First-principles data

According to r²SCAN, K3BiO3 in I-43m has an occupation n_3p per K atom of 6.0, a normalized first moment of the occupied K 3p projected density of states about the VBM of -12.40 eV, an occupation n_6s per Bi atom of 1.5, a normalized first moment of the occupied Bi 6s projected density of states about the VBM of -8.18 eV, an occupation n_6p per Bi atom of 1.8 and a normalized first moment of the occupied Bi 6p projected density of states about the VBM of -2.38 eV.
According to r2SCAN+rVV10, RbAgTeCl6 in P312 has an occupation n_5p per Te atom of 2.6, an occupation n_3p per Cl atom of 5.5 and a normalized first moment of the occupied Cl 3p projected density of states about the VBM of -2.44 eV.
According to r²SCAN, Y2PtAu3 in Pmm2 has an occupation n_4d per Y atom of 2.0, an occupied Y 4d band center relative to the Fermi level of -2.90 eV, an occupation n_5d per Pt atom of 9.1, an occupied Pt 5d band center relative to the Fermi level of -2.94 eV, an occupation n_5d per Au atom of 9.7 and an occupied Au 5d band center relative to the Fermi level of -4.73 eV.
At the r²SCAN level, CdH2Se2O8 in P21/c shows an occupation n_4d per Cd atom of 9.9, a normalized first moment of the occupied Cd 4d projected density of states about the VBM of -5.43 eV, an occupation n_1s per H atom of 0.3, a normalized first moment of the occupied H 1s projected density of states about the VBM of -7.08 eV, an occupation n_4p per Se atom of 1.4 and a normalized first moment of the occupied Se 4p projected density of states about the VBM of -5.34 eV.
At the r²SCAN level, BaAsF5 in Pbcm shows an occupation n_5p per Ba atom of 6.0, a normalized first moment of the occupied Ba 5p projected density of states about the VBM of -9.97 eV, an occupation n_4s per As atom of 1.6, a normalized first moment of the occupied As 4s projected density of states about the VBM of -6.54 eV, an occupation n_4p per As atom of 1.3 and a normalized first moment of the occupied As 4p projected density of states about the VBM of -4.30 eV.
According to r2SCAN+U, Tl2CuPdF6 in I4/mmm has an occupation n_4d per Pd atom of 8.3, a normalized first moment of the occupied Pd 4d projected density of states about the VBM of -1.86 eV, an occupation n_2p per F atom of 5.6 and a normalized first moment of the occupied F 2p projected density of states about the VBM of -3.69 eV.
At the r²SCAN level, La3Pt4Au2 in C2/m shows an occupation n_5d per Au atom of 9.6 and an occupied Au 5d band center relative to the Fermi level of -4.58 eV.
According to r2SCAN+rVV10, CaAgSb in P21/m has an occupation n_4d per Ag atom of 9.9, a normalized first moment of the occupied Ag 4d projected density of states about the VBM of -5.45 eV, an occupation n_5s per Sb atom of 1.7, a normalized first moment of the occupied Sb 5s projected density of states about the VBM of -10.03 eV, an occupation n_5p per Sb atom of 4.6 and a normalized first moment of the occupied Sb 5p projected density of states about the VBM of -2.98 eV.
At the r²SCAN level, Sr4GaSn3 in Pmm2 shows an occupation n_4s per Ga atom of 1.5, an occupied Ga 4s band center relative to the Fermi level of -5.70 eV, an occupation n_4p per Ga atom of 2.8, an occupied Ga 4p band center relative to the Fermi level of -1.40 eV, an occupation n_5s per Sn atom of 1.6 and an occupied Sn 5s band center relative to the Fermi level of -7.26 eV.
According to r²SCAN, Ca8PdN4 in F-43m has an occupation n_4d per Pd atom of 9.8, a normalized first moment of the occupied Pd 4d projected density of states about the VBM of -3.31 eV, an occupation n_2p per N atom of 4.9 and a normalized first moment of the occupied N 2p projected density of states about the VBM of -2.14 eV.
According to r²SCAN, YFeRh4Ga2 in P4/mmm has an occupation n_4d per Y atom of 2.2, an occupied Y 4d band center relative to the Fermi level of -3.24 eV, an occupation n_3d per Fe atom of 6.4, an occupied Fe 3d band center relative to the Fermi level of -3.98 eV, an occupation n_4d per Rh atom of 8.4 and an occupied Rh 4d band center relative to the Fermi level of -2.78 eV.
According to r2SCAN+U, K2Cu3P4O12F4 in P21/c has an occupation n_3p per K atom of 6.0, a normalized first moment of the occupied K 3p projected density of states about the VBM of -11.02 eV, an occupation n_3d per Cu atom of 9.2, a normalized first moment of the occupied Cu 3d projected density of states about the VBM of -3.25 eV, an occupation n_3p per P atom of 1.0 and a normalized first moment of the occupied P 3p projected density of states about the VBM of -5.35 eV.